Simulation summary

Within MACE-MPA-0 (machine-learned potential), Zn3SSe2 (I-4m2, #119) is found to have a volume of the conventional unit cell (12 atoms) of 270.3 Å³.